First-principles data

compound & symmetry & method & remark & result \\
\hline
Ca₂Sn₃ & Cmce & r2SCAN meta-GGA & - & convex hull distance ΔE_hull 137 meV/atom; energy of cohesion 3.28 eV atom⁻¹; Fermi-level density of states 0.44 per eV per atom; band-structure Sommerfeld coefficient γ_band 5.20 mJ/(mol K²); crystallographic density Dx 4.90 g cm⁻³; energy of formation including the spin-orbit interaction -0.493 eV atom⁻¹ \\
BaAuBi & P6₃/mmc & r²SCAN+rVV10 & - & convex hull distance ΔE_hull 0.0 meV/atom; energy of cohesion 3.78 eV atom⁻¹; Fermi-level density of states 0.04 per eV per atom; band-structure Sommerfeld coefficient γ_band 0.27 mJ/(mol K²); crystallographic density Dx 9.33 g cm⁻³; energy of formation including the spin-orbit interaction -0.899 eV atom⁻¹ \\
La12MgCu5 & Immm & r2SCAN meta-GGA & - & convex hull distance ΔE_hull 37 meV/atom; energy of cohesion 3.87 eV atom⁻¹; Fermi-level density of states 1.25 per eV per atom; band-structure Sommerfeld coefficient γ_band 52.9 mJ/(mol K²); crystallographic density Dx 6.09 g cm⁻³ \\
Tm₃Ir & Pnma & r2SCAN meta-GGA & 4f levels left out & convex hull distance ΔE_hull 0.0 meV/atom; Fermi-level density of states 0.73 per eV per atom; band-structure Sommerfeld coefficient γ_band 6.84 mJ/(mol K²); crystallographic density Dx 11.53 g cm⁻³; energy of formation including the spin-orbit interaction -0.715 eV atom⁻¹ \\
Sc₄PtCu₂Ag & R3̄m & r2SCAN meta-GGA & - & convex hull distance ΔE_hull 17 meV/atom; energy of cohesion 4.60 eV atom⁻¹; Fermi-level density of states 0.63 per eV per atom; band-structure Sommerfeld coefficient γ_band 11.84 mJ/(mol K²); crystallographic density Dx 7.07 g cm⁻³; energy of formation including the spin-orbit interaction -0.548 eV atom⁻¹ \\
La₅TaN₆ & C2/m & r2SCAN meta-GGA & - & convex hull distance ΔE_hull 40 meV/atom; energy of cohesion 6.18 eV atom⁻¹; Fermi-level density of states 0.25 per eV per atom; band-structure Sommerfeld coefficient γ_band 7.0 mJ/(mol K²); crystallographic density Dx 8.05 g cm⁻³; energy of formation including the spin-orbit interaction -1.484 eV atom⁻¹ \\
LaYPd₂ & Amm2 & r2SCAN meta-GGA & - & convex hull distance ΔE_hull 11 meV/atom; energy of cohesion 4.93 eV atom⁻¹; Fermi-level density of states 0.62 per eV per atom; band-structure Sommerfeld coefficient γ_band 5.84 mJ/(mol K²); crystallographic density Dx 7.64 g cm⁻³ \\
Ra₂PtCmO₆ & Fm3̄m & r2SCAN meta-GGA & - & convex hull distance ΔE_hull 0.0 meV/atom; energy of cohesion 5.30 eV atom⁻¹; Fermi-level density of states 1.00 per eV per atom; band-structure Sommerfeld coefficient γ_band 2.83 ×10⁻⁴ k_B/K per atom; crystallographic density Dx 10.59 g cm⁻³; M_tot 6 μB per formula unit \\
Ca₂AgAu₄Si₃ & P4̄m2 & r2SCAN meta-GGA & - & convex hull distance ΔE_hull 59 meV/atom; energy of cohesion 3.92 eV atom⁻¹; Fermi-level density of states 0.34 per eV per atom; band-structure Sommerfeld coefficient γ_band 8.0 mJ/(mol K²); crystallographic density Dx 8.94 g cm⁻³; energy of formation including the spin-orbit interaction -0.472 eV atom⁻¹ \\
Cd2OSe & Cmc21 & r2SCAN meta-GGA & - & convex hull distance ΔE_hull 109 meV/atom; energy of cohesion 2.78 eV atom⁻¹; Fermi-level density of states 0.007 per eV per atom; band-structure Sommerfeld coefficient γ_band 0.068 mJ/(mol K²); crystallographic density Dx 6.53 g cm⁻³ \\
La₂Ag₃InGa₄ & P4̄m2 & r2SCAN meta-GGA & - & convex hull distance ΔE_hull 42 meV/atom; energy of cohesion 3.50 eV atom⁻¹; Fermi-level density of states 0.38 per eV per atom; band-structure Sommerfeld coefficient γ_band 8.9 mJ/(mol K²); crystallographic density Dx 7.64 g cm⁻³ \\
BaNi₂In₅ & Immm & r2SCAN meta-GGA & - & convex hull distance ΔE_hull 28 meV/atom; energy of cohesion 3.28 eV atom⁻¹; Fermi-level density of states 0.31 per eV per atom; band-structure Sommerfeld coefficient γ_band 5.92 mJ/(mol K²); crystallographic density Dx 7.51 g cm⁻³ \\